{"compound": "Pd3Ge", "space_group": "Pnma", "method": "DFT (r2SCAN)", "convex hull distance ΔE_hull [meV/atom]": 0.0, "cohesion energy [eV per atom]": 4.48, "total DOS at the Fermi energy [per eV per atom]": 0.19, "γ_bare [mJ/(mol K²)]": 1.76, "calculated density [g/cc]": 10.74}